Calculated properties

crystal  symmetry  system  functional  remark  result
monoclinic Li3 Mn1 O6 Sb1  No. 5  -  r2SCAN+U  -  average Bader charge of Li 0.91 e; average Bader charge of Mn 1.98 e; average Bader charge of Sb 3.02 e; average Bader charge of O -1.29 e
rhombohedral Ca3Cd3CoO8 (calcium cadmium cobalt oxide)  No. 166  -  r2SCAN with spin–orbit coupling  -  m_orb(Co) for M ∥ [110] 0.055 μB; orbital moment μ_L of Co for spins parallel to [−0.38 0.38 1] 0.039 μB
monoclinic Sr2Mn2SnO8 (strontium manganese tin oxide)  No. 12  -  r2SCAN+U  -  Sr-projected mean phonon frequency 153 cm^-1; Mn-projected mean phonon frequency 329 cm^-1; Sn-projected mean phonon frequency 208 cm^-1; O-projected mean phonon frequency 442 cm^-1
tetragonal TiTaO4 (titanium tantalum oxide)  No. 109  T = 300 K  r2SCAN+U  -  size of cubic forces relative to harmonic forces in per cent for classical thermal motion 15; 4ph percentage of the scattering rate of heat-carrying modes 7; wave-like tunneling share of κ_L in percent 5
orthorhombic SrCo2NbN3 (strontium cobalt niobium nitride)  No. 63  -  r2SCAN meta-GGA  -  formation enthalpy -0.64 eV/atom
rhombohedral Ni1 O8 Pb1 Se2  No. 148  -  r2SCAN+U  -  net magnetization 0.15 T
trigonal Mg2VO3 (magnesium vanadium oxide)  No. 164  -  GW (G₀W₀@r2SCAN)  -  calculated bandgap energy 2.92 eV
tetragonal CaTiO3  -  under uniaxial strain of +0.8% in the [100] direction  rigid-ion Morse (force field)  -  strain-induced change in total energy 0.539 meV atom⁻¹; uniaxial stress (tension positive) 1.913 GPa
tetragonal Be2 C1 N4 Si1  No. 121  -  DD-r2SCANH  -  calculated bandgap energy 5.17 eV
AmI3O9  P21/c  -  r2SCAN meta-GGA  -  net magnetization 0.35 T
tetragonal Ge1 P4 Si1 Zn2  No. 82  -  r2SCAN meta-GGA  -  lattice parameter a 5.412 angstrom; length of lattice vector c 10.60 angstrom
melt-quenched amorphous Zr0.65Ga0.24Ti0.11O1.88  -  -  r2SCAN with HSE06's shift  a learned potential made the glass  calculated optical band gap E_g from the Tauc plot 4.549 eV; refractive index (633 nm) 2.150
LaYV2O8  I-4m2  at 3 GPa  r2SCAN+SOC  -  calculated bandgap energy 3.39 eV
tetragonal CaRuRhAs2 (calcium ruthenium rhodium arsenide)  No. 119  -  r2SCAN meta-GGA  -  reflectivity (450 nm) 45 %; reflectivity (550 nm) 49 %; reflectivity (633 nm) 48 %; reflectivity (650 nm) 49 %
tetragonal Hf9V11Si10 (hafnium vanadium silicide)  No. 75  dilute Cu impurity  r2SCAN meta-GGA  -  copper heat of solution 1.17 eV; copper solution energy E_sol at saturation 1.17 eV; ΔV per Cu atom -0.4 Å3; enthalpy of solution at saturation relative to that from the pure element 0.00 eV
Co2NiAl  P4/mmm  -  MACE-MPA-0 (machine-learned potential)  -  lowest Γ-point phonon frequency excluding acoustic modes (imaginary reported as negative) 134.3 cm^-1